First-principles data

| crystal | space group | case | functional | remark | result |
|---|---|---|---|---|---|
| monoclinic ThSnSe₃ | #11 | - | r²SCAN | - | orientationally averaged effective hole mass (harmonic average) 0.641 m0; arithmetic mean of the Voigt and Reuss shear moduli 25.70 GPa; isotropic Young's modulus in the Voigt–Reuss–Hill (VRH) scheme 62.83 GPa; ν (Hill average) 0.223; polycrystalline longitudinal elastic wave velocity v_l 3.252 km s⁻¹ |
| Mg4TeO3 | P63mc | - | r²SCAN | - | orientationally averaged effective hole mass (harmonic average) 1.025 m0; maximum zone-centre vibrational frequency of the computational cell 534.3 cm^-1 |
| orthorhombic strontium tin oxide | #74 | - | LMBJ | doubtful | orientationally averaged effective hole mass (harmonic average) 1.911 m0 |
| tetragonal RbMgCuTe₂ | #119 | - | r²SCAN | doubtful | orientationally averaged effective hole mass (harmonic average) 0.605 m0 |
| tetragonal Y₂SO₆ | #121 | - | HSE | doubtful | orientationally averaged effective hole mass (harmonic average) 1.886 m0 |
| β-cobalt(II) pyroarsenate | - | - | r2SCAN+rVV10 | doubtful | orientationally averaged effective hole mass (harmonic average) 4.700 m0 |
| monoclinic C₆H₂Cl₂O₄ | #14 | +1% biaxial strain parallel to (001) | r2SCAN+D3(BJ) | - | orientationally averaged effective hole mass (harmonic average) 2.937 m0; E_strained − E_unstrained 0.235 meV atom⁻¹; avg. in-plane stress (+ = tension) 0.244 GPa |
| Mg2ZrTiNi4Bi4 | I-4 | - | GGA-PBEsol | doubtful: the gap is so narrow that the bands may be inverted | orientationally averaged effective hole mass (harmonic average) 0.407 m0 |
| trigonal Ca₃OTe₂ | #164 | - | LDA | - | orientationally averaged effective hole mass (harmonic average) 0.332 m0 |
| tetragonal AgAuCdSiS₄ | #82 | - | GGA-PBEsol | doubtful | orientationally averaged effective hole mass (harmonic average) 0.767 m0 |
| monoclinic Ba₃Zn₂NiO₆ | #5 | - | LDA+U | - | orientationally averaged effective hole mass (harmonic average) 1.828 m0; highest spin moment of any atom 1.650 Bohr magnetons |
| orthorhombic CaPb₂Te₂Se | #71 | - | GGA-PBEsol | - | orientationally averaged effective hole mass (harmonic average) 0.170 m0; arithmetic mean of the Voigt and Reuss shear moduli 25.42 GPa; isotropic Young's modulus in the Voigt–Reuss–Hill (VRH) scheme 64.46 GPa; ν (Hill average) 0.268; polycrystalline longitudinal elastic wave velocity v_l 3.385 km s⁻¹ |
| trigonal Ga₃In₄BN₈ | #156 | - | r²SCAN | - | orientationally averaged effective hole mass (harmonic average) 0.319 m0 |
| rhombohedral Ba₂LaTaO₆ | #148 | +1.5% uniaxial deformation along [11̄00] | HSE | doubtful | orientationally averaged effective hole mass (harmonic average) 1.602 m0 |
| rhombohedral Al4C3 | R-3m | - | LDA | - | orientationally averaged effective hole mass (harmonic average) 0.772 m0 |
| Cd3STe2 | Imm2 | -3% biaxial strain in the (001) plane | SOGGA | doubtful | orientationally averaged effective hole mass (harmonic average) 0.140 m0 |